{"formula": "Mg2Zr3NiIr2Al", "sg": "Amm2, #38", "xc": "DFT (r2SCAN)", "spectral extent of optical hyperbolicity [eV]": 0.00, "interband ε_2 averaged over 800–2500 nm": 43}
{"formula": "Ti2CdC MAX phase", "xc": "DFT (r2SCAN)", "N(E_F) [per eV per atom]": 0.46}
{"formula": "C4H4CdN6S4", "sg": "C2/c, #15", "xc": "r2SCAN+rVV10", "B/G ratio": 3.31, "compressional wave velocity [km/s]": 3.48, "S-wave velocity V_S [km/s]": 1.61, "Debye-averaged speed of sound [km/s]": 1.82, "Debye temperature [K]": 227, "minimum lattice thermal conductivity [W/(m·K)]": 0.66}
{"formula": "amorphous O0.6Sc0.4", "case": "H_i, site-to-site average", "xc": "DFT (r2SCAN)", "remark": "the same calculation in HSE06 failed its lab check; a learned potential made the glass", "(+1/0) charge transition level above the VBM [eV]": 4.07, "(0/-1) charge transition level above the VBM [eV]": 1.72, "(+1/-1) charge transition level above the VBM [eV]": 2.90}
{"formula": "LaPt2Zn2", "sg": "I4/mmm", "xc": "PBEsol + SOC", "phonon energy at which the cumulative resistivity at 77 K reaches 50% of its total [meV]": 5.5}
{"formula": "Mg2Cd4ZnSe7 (magnesium cadmium zinc selenide)", "sg": "R3m, #160", "xc": "DFT (r2SCAN)", "min. optical phonon freq. at Γ (imag. as negative) [1/cm]": 20.78, "Tr(κ_L)/3 at 300 K [W/(m·K)]": 5.164, "κ_L perpendicular to c at 300 K [W/(m·K)]": 5.611, "c-axis lattice thermal conductivity at 300 K [W/(m·K)]": 4.271, "directionally averaged lattice thermal conductivity at 300 K without isotope scattering [W/(m·K)]": 5.314}
{"formula": "film of Pm-3m CsPbCl3(110) on Pnma Na2S5(110)", "xc": "r2SCAN+rVV10", "work of interfacial separation [J/m²]": 0.42, "smallest cross-interface atomic separation [Å]": 2.62, "potential step due to the interface dipole [eV]": 0.63}
{"formula": "Sm2Ta2O7Cl2", "sg": "C2/m, #12", "case": "300 K", "xc": "DFT (r2SCAN)", "ω at 50% κ_ph accumulation [1/cm]": 64, "ω at 90% κ_ph accumulation [1/cm]": 239}